Formula, Theory, S_vib(50 K) [J/(mol K)], S_vib(100 K) [J/(mol K)], S_vib(200 K) [J/(mol K)], S_vib(298 K) [J/(mol K)], S_vib(600 K) [J/(mol K)], S_vib(1000 K) [J/(mol K)]
spinel MgLu2Se4, r2SCAN+rVV10, 36.4, 101.5, 199.5, 264.6, 383.6, 471.8